DFT results

compound, space group, functional, mean spins with what they induce (Mo) [μB]
GaMoO4, "I4_1md, No. 109", r2SCAN+U, 1